With PBEsol, we obtain for TiMnPtIn (#216) (remark: doubtful) an average DOS within approximately ±0.2 eV of the Fermi level of 1.222 states/eV per atom, a mean magnitude of the group velocity on the Fermi surface of 2.277 10⁵ m/s, a spin polarization near the Fermi level of -49.30 % and a max. atomic spin moment m_s of 2.574 Bohr magnetons.
Calculations on TiMoGe4 (#12) (in the VMoGe4 lattice) with WC yield an average DOS within approximately ±0.2 eV of the Fermi level of 0.350 states/eV per atom.
With r²SCAN+rVV10, we obtain for YRh2Sn (#139) an average DOS within approximately ±0.2 eV of the Fermi level of 0.363 states/eV per atom and a mean magnitude of the group velocity on the Fermi surface of 5.826 10⁵ m/s.
Calculations on CoPt3GeSi3 (#6) with r²SCAN+rVV10 yield an average DOS within approximately ±0.2 eV of the Fermi level of 0.273 states/eV per atom.